DFT results

Q: What does r2SCAN give for SrCo$_{6}$Ga$_{12}$ (R$\bar{3}$m)?
A: The nearest neighbours (Co–Ga) is 2.37 Å and the nearest neighbours (Sr–Ga) is 3.26 Å.

Task: estimate the r2SCAN+U result for Na$_{2}$Co(CO$_{3}$)$_{2}$ (P$\bar{1}$).
Answer: nearest neighbours (C–O) 1.29 Å, nearest neighbours (Co–O) 2.10 Å and nearest neighbours (Na–O) 2.30 Å

Task: estimate the r2SCAN result for Zr2NiGe (P21/m).
Answer: nearest neighbours (Ni–Ge) 2.45 Å and nearest neighbours (Zr–Ni) 2.65 Å

Task: estimate the r2SCAN result for Zr$_{2}$Pt$_{3}$CuSi$_{4}$ (P$\bar{4}$m2).
Answer: nearest neighbours (Pt–Si) 2.37 Å, nearest neighbours (Cu–Si) 2.42 Å and nearest neighbours (Zr–Si) 2.88 Å

Q: What does r2SCAN+rVV10 give for RbNaHg$_{2}$Br$_{6}$ (R$\bar{3}$)?
A: The nearest neighbours (Hg–Br) is 2.81 Å, the nearest neighbours (Na–Br) is 2.91 Å and the nearest neighbours (Rb–Br) is 3.42 Å.

Q: What does r2SCAN+rVV10 give for vanadium diselenide (VSe$_{2}$) (C2/m)?
A: The nearest neighbours (V–Se) is 2.48 Å.

Task: estimate the r2SCAN result for barium peroxide (BaO$_{2}$) (Cmce).
Answer: nearest neighbours (O–O) 1.48 Å and nearest neighbours (Ba–O) 2.60 Å

Q: What does r2SCAN give for Hf$_{5}$Si$_{3}$ (P6$_{3}$/mcm)?
A: The nearest neighbours (Hf–Si) is 2.70 Å and the nearest neighbours (Hf–Hf) is 2.74 Å.